Computed values

* Mg3STe2 (P3m1): HSE calculated electronic band gap 2.48 eV
* Ca3Fe2Ga2O10 (Pc): HSE calculated electronic band gap 1.51 eV
* C2H11N9O8 (Cc): HSE calculated electronic band gap 4.68 eV
* ZrNiRhAu (Pmmm): r²SCAN calculated electronic band gap 0.00 eV